DFT results

Calculations on NbCo2 [P63/mmc, No. 194] with HSE yield a magnetic moment of 4.21 μB/formula unit.
Calculations on RbAuPuTe3 [Cmcm, No. 63] with r²SCAN+rVV10 yield a magnetic moment of 0.00 μB/formula unit.
With r²SCAN+rVV10, we obtain for Na3Th2PaTe6 [C2/m, No. 12] a magnetic moment of 0.00 μB/formula unit.
With r²SCAN+U, we obtain for Ba3CrZr2O9 [C2/m, No. 12] a magnetic moment of 0.00 μB/formula unit.
With r²SCAN, we obtain for Pr3SnN [Pm-3m] (remark: 4f moments left out) a magnetic moment of 0.00 μB/formula unit.
With HSE, we obtain for CuHgSiPS2 [C2/m] a magnetic moment of 0.00 μB/formula unit.
With HISS, we obtain for CuFe2IO6 [R3, No. 146] a magnetic moment of 0.00 μB/formula unit.
Calculations on Zr5Pt3 [P63/mcm] with r²SCAN yield a magnetic moment of 0.00 μB/formula unit.
With SCAN, we obtain for NaLiMnBr2Cl2 [Pm] (remark: another spin order may be lower) a magnetic moment of 5.00 μB/formula unit.
Calculations on LaOsSi3 [I4mm] with r²SCAN yield a magnetic moment of 0.00 μB/formula unit.
Calculations on Ca2AsI [R-3m, No. 166] with r²SCAN yield a magnetic moment of 0.00 μB/formula unit.
Calculations on In3Te2Se2 [C2/m, No. 12] with r²SCAN+rVV10 yield a magnetic moment of 0.00 μB/formula unit.
Calculations on YAg2CuF8 [P-1, No. 2] with r²SCAN yield a magnetic moment of 0.00 μB/formula unit.
Calculations on CrPt4Au3 [I4/mmm, No. 139] with LDA (remark: another spin order may be lower) yield a magnetic moment of 2.81 μB/formula unit.
With r²SCAN+rVV10, we obtain for K2Y2NpSe6 [C2/m] a magnetic moment of 0.00 μB/formula unit.
With r²SCAN+U, we obtain for Ca8La8Fe8Sn7AsO48 [P1, No. 1] (remark: the magnetic order is undecided) a magnetic moment of 1.00 μB/formula unit.
With r²SCAN, we obtain for Sc2NiSi3 [P21/m] a magnetic moment of 0.00 μB/formula unit.
Calculations on Li29Zn2O(CN2)15(NH2) [P1, No. 1] with r²SCAN yield a magnetic moment of 0.00 μB/formula unit.
Calculations on Ba4YBi2SbO12 [P4/mmm, No. 123] with r²SCAN yield a magnetic moment of 0.00 μB/formula unit.
With LDA, we obtain for VAuAl [P63/mmc, No. 194] (remark: not the ground state) a magnetic moment of 1.57 μB/formula unit.
With r²SCAN+SOC, we obtain for Fe3Al2Pb [P-3m1, No. 164] (remark: another spin order may be lower) a magnetic moment of 5.47 μB/formula unit.
With r²SCAN+rVV10, we obtain for PbBiO2I2 [P4/mmm, No. 123] a magnetic moment of 0.00 μB/formula unit.
With r²SCAN+rVV10, we obtain for Ba(SeH)2 [C2/c, No. 15] a magnetic moment of 0.00 μB/formula unit.
With r²SCAN, we obtain for CsMgTaO4 [P-1, No. 2] a magnetic moment of 0.00 μB/formula unit.
With LDA (VWN), we obtain for NdFe2Si2 [I4/mmm, No. 139] a magnetic moment of 2.81 μB/formula unit.
With r²SCAN+rVV10, we obtain for TlAg3MnSe4 [P-43m, No. 215] a magnetic moment of 3.00 μB/formula unit.
With r²SCAN, we obtain for Ag4MoTeO8 [F-43m, No. 216] a magnetic moment of 0.00 μB/formula unit.
With r²SCAN+rVV10, we obtain for K3RhH4F10 [P-1] a magnetic moment of 0.00 μB/formula unit.
With r²SCAN+rVV10, we obtain for WVSSe2Te [P3m1] (remark: another spin order may be lower) a magnetic moment of 1.03 μB/formula unit.
Calculations on VCo2Sn [Fm-3m, No. 225] with LDA yield a magnetic moment of 2.58 μB/formula unit.
Calculations on Mn3O4 [Fdd2, No. 43] with PBE+U yield a magnetic moment of 0.00 μB/formula unit.
With r²SCAN, we obtain for ZnP [Pbca, No. 61] a magnetic moment of 0.00 μB/formula unit.